Computed values

Task: estimate the PBEsol, with HSE06's band energies result for CdGaAsS (space group R3m) (remark: not converged).
Answer: size of the Seebeck coefficient with 10¹⁸ holes per cm³, by that model 330 μV/K